Calculated properties

Compound	Space group	System	Method	Result
Y$_{5}$Sb$_{4}$Te	I4/mmm, No. 139	-	r²SCAN+rVV10	heat of formation -1.47 eV per atom
PdSiS$_{2}$Se	C2/m, No. 12	-	HSE12s	computed electronic band gap 2.27 eV
Ba2Ta15O32	R-3	at 300 K	r2SCAN	frequency ω at which the normalized cumulative κ$_{L}$ of 100 nm grains reaches 50% 49 cm^-1; frequency ω at which the normalized cumulative κ$_{L}$ of 100 nm grains reaches 90% 180 cm^-1
Zr$_{3}$SnO$_{8}$	I$\bar{4}$2m, No. 121	-	HSE06	electronic contribution to the dielectric constant 4.62; optical refractive index 2.15; Δn 0.093; reflectance in the transparent region below the gap 0.133; electronic polarisability 17.9 Å³ per formula unit
ZrTiNbN3	P3m1	-	HSE06	frequency of the lowest Γ-point optical mode (negative values denote imaginary frequencies) 151.9 cm^-1
Ag$_{2}$ZnSiS$_{4}$	Pc, No. 7	-	perturbation theory (r²SCAN)	AMSET input high-frequency relative permittivity 5.8
TaAsO$_{4}$	P$\bar{1}$, No. 2	-	r2SCAN	C44 33.2 GPa; C55 41.7 GPa; C66 60.7 GPa; C14 6.6 GPa; C15 8.3 GPa; C16 6.1 GPa
Cr$_{2}$SnTeO$_{8}$	Cmmm, No. 65	-	r²SCAN+U	principal component of the electric field gradient at the tellurium site -5.65 ×10²¹ V/m²; electric field gradient asymmetry η at the tellurium nucleus 0.36